Compound  System  Theory  Remark  Metastable (7+/6+) defect level above the top of the valence band [eV]  Metastable (7+/6+) defect level below the bottom of the conduction band [eV]
monoclinic zirconia  C_O-F_O pair  HSE06  C_O–F_O(+7) may not be converged  2.95  2.26